C₅H₉CdClN₂S₃ [P-1] | r²SCAN+rVV10 | electron mass (at 18° from [110]): 2.2 m_e | electron mass (at 14° from [101]): 6.9 m_e | electron mass (at 10° from [1−1−1]): 11 m_e
RbAg₂AsSe₄ [I222] | r²SCAN+rVV10 | electron mass (along c): 0.62 m_e | electron mass (along a): 0.73 m_e | electron mass (along b): 0.78 m_e
K₂SrOsO₅ [Immm] | DFT-r2SCAN | electron mass (along b): 0.55 m_e | electron mass (along a): 2.6 m_e | electron mass (along c): 4.7 m_e
Na6PoO5 [I4mm] | DFT-r2SCAN | electron mass (in the ab plane): 6.4 m_e | electron mass (along c): 0.39 m_e
BaSrMnO₄ [I4mm] | r²SCAN+U | electron mass (in the ab plane): 0.29 m_e
MgV₂O₄ [I4₁/a] | r²SCAN+U | electron mass (in the ab plane): 13 m_e | electron mass (along c): 9.6 m_e
K₂ThBr₈ [C2/m] | r²SCAN+rVV10 | electron mass (at 11° from a): 6.8 m_e | electron mass (at 11° from the normal to the ab plane): 27 m_e
CsK₃Zn₂Sn₂ [Pm] | DFT-r2SCAN | electron mass (along b): 0.55 m_e | electron mass (at 5° from [10−1]): 0.79 m_e | electron mass (at 11° from [101]): 1.9 m_e
Rb2Na2ZrTe4 [C222] | r²SCAN+rVV10 | electron mass (along a): 1.3 m_e | electron mass (along b): 2.0 m_e | electron mass (along c): 3.5 m_e
Mn₃Ti(PO₄)₄ [Pm] | r²SCAN+U | electron mass (along b): 0.86 m_e | electron mass (along [10−1]): 2.3 m_e | electron mass (at 27° from a): 8.3 m_e
CsCuPuS₃ [Cmcm] | r²SCAN+rVV10 | electron mass (along a): 4.0 m_e | electron mass (along c): 7.0 m_e
Cs₂SiCl₅F [I4mm] | r²SCAN+rVV10 | electron mass (in the ab plane): 0.62 m_e | electron mass (along c): 0.78 m_e